DFT results

Calculations on beta-PdBi₂ with r2SCAN+rVV10 yield a vibrational entropy (50 K) of 40.8 J/(mol K), a vibrational entropy (100 K) of 83.7 J/(mol K), a vibrational entropy (200 K) of 132.9 J/(mol K), a vibrational entropy (298 K) of 162.3 J/(mol K), a vibrational entropy (600 K) of 214.5 J/(mol K) and a vibrational entropy (1000 K) of 252.6 J/(mol K).
With PBEsol+DMFT, we obtain for tetragonal Ba₂CoAuN (space group P4/mmm, tetragonal) (+0.5% (001) biaxial strain) an electronic heat capacity coefficient γ of 30.675 mJ/(mol K²).
Calculations on hexagonal SrNi₂Ir₃ (space group P6/mmm, hexagonal) with DFT (r2SCAN) yield an energy above hull of 33 meV/atom, a cohesive energy of 5.58 eV/atom, a states at Fermi level of 0.94 per eV per atom, an unenhanced Sommerfeld coefficient of 13.32 mJ/(mol K²), a density of 13.36 g/cm³ and a formation energy with spin-orbit coupling of -0.179 eV/atom.
Calculations on MgMoO4 (space group Cmcm) with DFT (r2SCAN) yield a lowest optical phonon at the zone centre (negative if imaginary) of 113.6 cm⁻¹, a mean linear thermal expansion coefficient at 300 K of 10.36 10⁻⁶/K, a mean Grüneisen parameter at 300 K of 0.837, a heat capacity at constant pressure at 300 K of 109.80 J/(mol K) and an entropy at 298.15 K of 108.30 J/(mol K). In the lab, MgMoO4 (C2/m) shows a heat capacity of 26.57 cal/(mol K) (298 K) and a standard entropy of 29 cal/(mol K) (298 K).
With r2SCAN+rVV10, we obtain for amorphous C63H22Si8N7 at 1.987 g/cm³ (remark: a learned potential made the glass) a vibrational entropy at 300 K of 0.846 k_B per atom and a zero-point energy of 182 meV/atom.
Calculations on rhombohedral HfAu₄Al₂ (space group R3̄m, rhombohedral) with DFT (r2SCAN) yield an energy above hull of 72 meV/atom, a cohesive energy of 4.31 eV/atom, a states at Fermi level of 0.47 per eV per atom, an unenhanced Sommerfeld coefficient of 7.77 mJ/(mol K²), a density of 13.34 g/cm³ and a formation energy with spin-orbit coupling of -0.451 eV/atom.
Calculations on Ti4ZnBi2 (space group I4/mcm) with DFT (r2SCAN) yield an energy above hull of 0.0 meV/atom, a cohesive energy of 3.81 eV/atom, a states at Fermi level of 0.62 per eV per atom, an unenhanced Sommerfeld coefficient of 10.29 mJ/(mol K²), a density of 7.92 g/cm³ and a formation energy with spin-orbit coupling of -0.245 eV/atom.
Calculations on Ba2InO3F (space group P4/nmm) with DFT (r2SCAN) yield a vibrational entropy (50 K) of 25.2 J/(mol K), a vibrational entropy (100 K) of 75.6 J/(mol K), a vibrational entropy (200 K) of 157.5 J/(mol K), a vibrational entropy (298 K) of 216.3 J/(mol K), a vibrational entropy (600 K) of 329.7 J/(mol K) and a vibrational entropy (1000 K) of 417.2 J/(mol K).
With DFT (r2SCAN), we obtain for hexagonal Co₃InSn₅ (space group P6/mmm, hexagonal) an energy above hull of 147 meV/atom, a cohesive energy of 3.51 eV/atom, a states at Fermi level of 0.62 per eV per atom, an unenhanced Sommerfeld coefficient of 13.23 mJ/(mol K²), a density of 7.93 g/cm³ and a formation energy with spin-orbit coupling of 0.148 eV/atom.
With r2SCAN+rVV10, we obtain for amorphous Hf₀.₄Y₀.₂₃Al₀.₂₁Zr₀.₁₆O₁.₆N₀.₁₂ (remark: a learned potential made the glass) a vibrational entropy at 300 K of 2.30 k_B per atom and a zero-point energy of 70.1 meV/atom.
With r2SCAN+rVV10, we obtain for amorphous SiO₂-CaO-La₂O₃ (29.8 mol% CaO and 10.5 mol% La₂O₃, balance SiO₂) (remark: a learned potential made the glass) a vibrational entropy at 300 K of 2.16 k_B per atom and a zero-point energy of 84.2 meV/atom.
Calculations on orthorhombic AgAu₄ (space group Immm, orthorhombic) with DFT (r2SCAN) yield an energy above hull of 8 meV/atom, a cohesive energy of 3.35 eV/atom, a states at Fermi level of 0.25 per eV per atom, an unenhanced Sommerfeld coefficient of 2.90 mJ/(mol K²), a density of 17.05 g/cm³ and a formation energy with spin-orbit coupling of -0.038 eV/atom.